[r²SCANh] Na2PdH4 [P4/mmm]: volume of the conventional unit cell = 89.60 Å³, number of formula units Z = 1, volume per atom = 12.80 Å³
[PET-OMAD-S (machine-learned potential)] MgSc2HfN4 [P2/m]: volume of the conventional unit cell (8 atoms) = 88.41 Å³
[PET-OMAD-S (machine-learned potential)] Bi4AsPSe3S [Cm]: volume of the conventional unit cell = 516.2 Å³, number of formula units Z = 2
[mBEEF] Pd2Ag2Al [I4/mmm]: volume of the conventional unit cell (10 atoms) = 154.6 Å³
[PBEsol] Sc4RuCo [I422]: volume of the conventional unit cell (Z = 2) = 222.9 Å³
[r2SCAN] MgPd6Ga8 [R-3]: volume of the conventional unit cell (hexagonal axes) = 735.5 Å³, number of atoms in the cell = 45, volume per atom = 16.34 Å³
[HSE06] Sn2PbSi [P3m1]: volume of the conventional unit cell = 258.6 Å³, number of formula units Z = 2
[r2SCAN] ZnScGaO4 [R3m]: volume of the conventional unit cell (hexagonal axes) = 236.5 Å³, number of formula units Z = 3
[vdW-DF3-opt1] VB3 [R-3m]: volume of the conventional unit cell (hexagonal axes) = 199.1 Å³, number of atoms in the cell = 24
[LDA] chalcopyrite silver thioaluminate [I-42d]: volume of the conventional unit cell = 322.3 Å³, number of atoms in the cell = 16, volume per atom = 20.14 Å³
[CHGNet 0.3.0 (machine-learned potential)] RuIr [Pm-3m]: volume of the conventional unit cell (2 atoms) = 29.28 Å³
[PBEsol] KScHfTiO6 [F-43m]: volume of the conventional unit cell = 491.6 Å³, number of formula units Z = 4
[PBE] Hf4Ir3 [I-43d]: volume of the conventional unit cell (28 atoms) = 542.6 Å³
[r2SCAN] La3MnN5 [I4/mcm]: volume of the conventional unit cell (36 atoms) = 528.1 Å³, volume per atom = 14.67 Å³
[r2SCAN] Pb3S2Se [Immm]: volume of the conventional unit cell (Z = 2) = 331.1 Å³, volume per atom = 27.59 Å³
[LDA] Si2CGe [R3m]: volume of the conventional unit cell (hexagonal axes) = 173.3 Å³, number of formula units Z = 3
[PET-OMat-S (machine-learned potential)] orthorhombic caesium lead bromide: volume of the conventional unit cell = 810.3 Å³, number of formula units Z = 4
[CHGNet 0.3.0+D3(BJ) (machine-learned potential)] ZnSe [P3m1]: volume of the conventional unit cell = 453.4 Å³, number of formula units Z = 10
[PET-OMat-S (machine-learned potential)] hafnium titanate [P63]: volume of the conventional unit cell (12 atoms) = 329.8 Å³
[PET-MAD-S 1.6 (machine-learned potential)] KTl3F4 [Pm]: volume of the conventional unit cell (8 atoms) = 166.5 Å³
[r2SCAN] HfCo4Ga3 [P4/mmm]: volume of the conventional unit cell = 101.5 Å³, number of formula units Z = 1
[TM] MgNi2Ga [P4/mmm]: volume of the conventional unit cell = 49.79 Å³, number of atoms in the cell = 4
[SevenNet-l3i5 (machine-learned potential)] BaPdBi2O6 [R3]: volume of the conventional unit cell (hexagonal axes) = 511.6 Å³, number of formula units Z = 3
[PBE] HfZr [P-6m2]: volume of the conventional unit cell = 45.94 Å³, number of formula units Z = 1, volume per atom = 22.97 Å³
[r²SCAN+D3(BJ)-ATM] Zn2Hg3STe4 [Cm]: volume of the conventional unit cell = 601.3 Å³, number of formula units Z = 2, volume per atom = 30.07 Å³
[SevenNet-l3i5 (machine-learned potential)] magnesium monoxide: volume of the conventional unit cell (Z = 4) = 77.02 Å³
[r2SCAN] Ti2CuGa [P4/mmm]: volume of the conventional unit cell (Z = 1) = 59.72 Å³
[HSE06] scandium sesquitelluride [Fddd]: volume of the conventional unit cell (Z = 16) = 2409 Å³
[r2SCAN] In3Sn3Mo2S4 [P3m1]: volume of the conventional unit cell (12 atoms) = 277.0 Å³
[r2SCAN] TiAuZnAl [Pmmm]: volume of the conventional unit cell = 62.33 Å³, number of atoms in the cell = 4
[MACE-MPA-0 (machine-learned potential)] ScCa2TaO6 [Fm-3m]: volume of the conventional unit cell = 527.9 Å³, number of atoms in the cell = 40
[r2SCAN] SrAuZn3 [I4mm]: volume of the conventional unit cell (Z = 2) = 206.2 Å³, volume per atom = 20.62 Å³